Computed values

## Mn2P5O15 (space group P2/c)
r2SCAN+U results
Mn local moment: 3.78 μ_B

## orthorhombic Mg4Sc4ZnCu (space group Cmmm)
PBEsol results
density of states within about 0.2 eV of the Fermi energy: 1.088 states/eV per atom

## orthorhombic BaPd5Sn3 (space group Cmcm)
r2SCAN results
Ba 5p orbital occupancy per atom: 6.0
normalized first moment of the occupied Ba 5p projected density of states about EF: -13.84 eV
Pd 4d orbital occupancy per atom: 9.4
normalized first moment of the occupied Pd 4d projected density of states about EF: -3.06 eV
Sn 5s orbital occupancy per atom: 1.5
normalized first moment of the occupied Sn 5s projected density of states about EF: -7.67 eV

## melt-quenched amorphous Ge–As–Te–Se (18 at.% Ge, 11 at.% As, 53 at.% Te and 18 at.% Se)
r2SCAN results
remark: a learned potential made the glass
ε(0): 20.620